According to hybrid DFT (HSE06), S vacancy in perovskite SrHfS3 in Pnma (site 4c at 0.48 0.25 0.59) (remark: further charges may be stable) has a (+2/+1) charge transition level below the CBM of 0.02 eV, a (+1/0) charge transition level above the VBM of 2.32 eV and a (+1/0) charge transition level below the CBM of 0.00 eV.